Calculated properties

We ran HSEsol on V5RuGe2 [P-4m2] and found that its conventional cell volume is 101.4 Å³, its number of atoms in the cell is 8 and its volume per atom is 12.68 Å³.

We ran rMS-RPBEl on Cs4Au2PBi [Amm2, #38] and found that its conventional cell volume is 700.2 Å³, its number of formula units Z is 2 and its volume per atom is 43.76 Å³.

We ran r2SCAN on magnesium hafnate [R3c, #161] and found that its conventional cell volume (hexagonal axes, 30 atoms) is 340.8 Å³.

We ran PBEsol on AgCuSn8 [C222] and found that its conventional cell volume is 483.0 Å³ and its number of atoms in the cell is 20.

We ran HSE06 on Co6HfGe4 [P-6m2, #187] and found that its conventional cell volume (Z = 1) is 136.9 Å³.

We ran r2SCAN+D4 on (C3H3N3)2(I2) [P-1] and found that its conventional cell volume (Z = 1) is 297.6 Å³.

We ran PBEsol on SrInP [P4/nmm, #129] and found that its conventional cell volume is 167.4 Å³, its number of atoms in the cell is 6 and its volume per atom is 27.90 Å³.

When BiSc24In7S48 [R3, #146] is calculated with r2SCANh, the conventional cell volume (hexagonal axes) is 5162 Å³ and the number of formula units Z is 3.

We ran CHGNet 0.3.0+D3(BJ) (machine-learned potential) on W3MoS8 [P-6m2, #187] and found that its conventional cell volume is 212.3 Å³, its number of formula units Z is 1 and its volume per atom is 17.69 Å³.

When Y3Co2Zn4 [C2/m, #12] is calculated with r2SCAN, the conventional cell volume is 346.9 Å³, the number of atoms in the cell is 18 and the volume per atom is 19.27 Å³.

We ran r2SCAN+U+rVV10 on NaSrMnBr5 [C2/c] and found that its conventional cell volume is 1099 Å³ and its number of formula units Z is 4.

We ran LDA on Cd2SSe [Amm2, #38] and found that its conventional cell volume is 174.6 Å³, its number of formula units Z is 2 and its volume per atom is 21.82 Å³.

When CsMg6Se6Br [Imm2] is calculated with r2SCANh, the conventional cell volume (Z = 2) is 796.6 Å³.

We ran r2SCAN+SOC on Ca2AgIn [Fm-3m, #225] and found that its conventional cell volume (Z = 4) is 428.0 Å³ and its volume per atom is 26.75 Å³.

We ran PBEsol on ordered Sn0.2Si0.3Ge0.5 [I-4m2, #119] and found that its conventional cell volume is 478.0 Å³ and its number of atoms in the cell is 20.

We ran r2SCAN on Sr2ZnSiS5 [P21, #4] and found that its conventional cell volume is 423.5 Å³ and its number of formula units Z is 2.